We ran r2SCAN meta-GGA on Sn$_{2}$CO$_{6}$ in C222 and found that its cell volume V (18 atoms) is 294.6 Å³.

We ran DFT (PBEsol) on Y$_{3}$Si$_{6}$N$_{11}$ in P4bm and found that its cell volume V is 474.0 Å³ and its number of formula units Z is 2.

We ran EAM (force field) on Co$_{4}$Pt$_{2}$Ni in C2/m and found that its cell volume V is 169.1 Å³ and its number of atoms in the cell is 14.

We ran DFT (PBE) on Li2W2O7 in Imm2 and found that its cell volume V (22 atoms) is 777.7 Å³.